First-principles data

CoRu3B6 (space group P3m1), spin-orbit: if heavy by r2SCAN with the coupling to phonons → Sommerfeld constant from r2SCAN with any spin-orbit coupling correction included 3.79 mJ/(mol K²)
potassium yttrium polyphosphate (KYP4O12) (space group P2_1) by r2SCAN meta-GGA → potassium electric field gradient (V_zz) 2.49 ×10²¹ V/m², asymmetry parameter of the electric field gradient at K 0.75, K quadrupolar coupling magnitude 3.64 MHz, highest nuclear quadrupole resonance frequency of potassium 1.98 MHz, yttrium electric field gradient (V_zz) 2.13 ×10²¹ V/m², asymmetry parameter of the electric field gradient at Y 0.89
glassy Si0.3636N0.1818O0.4545, La substitutional on Si, site-averaged by HSE06 hybrid DFT (remark: this method missed its lab check in oxides; a learned potential made the glass; HSE06 spreads holes too much in silica) → vertical CTL (0 → -1) vs. VBM 3.09 eV, energy separation from the vertical 0 → -1 level up to the conduction band edge 2.39 eV
Au2Cu2ZrMg2Sc (space group P-4m2) by r2SCAN meta-GGA (remark: metallic, and in good metals electrons carry most of the heat) → κ_el at room temperature from the Wiedemann–Franz relation 24 W m-1 K-1, B/G ratio 2.80, speed of sound (longitudinal) 4.31 km s⁻¹, transverse sound velocity 2.12 km s⁻¹, mean sound speed 2.38 km s⁻¹, Debye characteristic temperature 274 K, κ_ph,min 0.71 W m-1 K-1
Cr3Si-type RhNb3, +0.75% biaxial strain parallel to (001) by DFT (PBEsol) → lowest ω_opt(Γ) (< 0 if imaginary) 104.2 1/cm
monoclinic TlAsS2(001) grown on hexagonal InN(11-20) by r2SCAN+rVV10 → work of separation (WoS) 1.02 J/m², shortest interatomic distance across the interface 1.89 Å, interface dipole (ID) -0.165 eV
Ti2InSr3O9 (space group P-3m1) by r2SCAN meta-GGA → E_f -2.96 eV atom⁻¹
glassy Si0.85Al0.1Mg0.05O1.9 by HSE06 hybrid DFT (remark: a learned potential made the glass) → theoretical band gap E_g including band-tail states 6.031 eV
MgCd2S3 (space group Imm2), S vacancy, site 4d at 0 0.16 0.24, in the growth that favours it most by r2SCAN with HSE06 band edges → formation energy for E_F in the middle of the band gap 1.47 eV
melanothallite (Cu2OCl2) by r2SCAN shifted to the HSE06 gap → zero-frequency electronic refractive index 2.07, electronic dielectric constant 4.27, RI at 589 nm 2.18, birefringence Δn at long wavelengths 0.153, birefringence Δn at 589 nm 0.177, Abbe number 10
NbSe2Br2 (space group P-1), holes by HSE06 + spin-orbit coupling → Seebeck coefficient S at room temperature and doping concentration 1e+18 cm⁻³ 630 uV/K, Seebeck coefficient S at room temperature and doping concentration 1e+19 cm⁻³ 432 uV/K, Seebeck coefficient S at room temperature and doping concentration 1e+20 cm⁻³ 237 uV/K, Seebeck coefficient S at room temperature and doping concentration 1e+21 cm⁻³ 74 uV/K
CO2 (space group Pbcn), at 1.5 GPa by rev-vdW-DF2 → average electron effective mass 0.75 m_e
Al4La5 (space group C2/m) by r2SCAN meta-GGA → 5d orbital population per La atom (occupied states) 2.3, centre of gravity of the occupied La 5d states with respect to the Fermi energy -1.40 eV, 4f orbital population per La atom (occupied states) 0.1, centre of gravity of the occupied La 4f states with respect to the Fermi energy -0.90 eV, 3p orbital population per Al atom (occupied states) 2.1, centre of gravity of the occupied Al 3p states with respect to the Fermi energy -1.64 eV
Ti2ZrMg3N6 (space group C2/m) by r2SCAN meta-GGA → elastic modulus c44 116 GPa, elastic modulus c55 121 GPa, elastic modulus c66 182 GPa, elastic modulus c15 21.6 GPa, elastic modulus c25 -25.6 GPa, elastic modulus c35 -1.5 GPa
tetragonal YSi2(001)/rhombohedral CdCN2(01-12) interface by r2SCAN+rVV10 with HSE06 band edges (remark: this method failed a lab check: a barrier's change between two metals on one substrate) → n-type Schottky barrier 1.66 eV, p-type Schottky barrier 1.93 eV
PdRhNiHf (space group Pmmm) by r2SCAN meta-GGA → 5d-projected local density of states at the Fermi level per eV per hafnium atom 0.16, 3d-projected local density of states at the Fermi level per eV per nickel atom 1.01, 4d-projected local density of states at the Fermi level per eV per rhodium atom 0.62, 4d-projected local density of states at the Fermi level per eV per palladium atom 0.34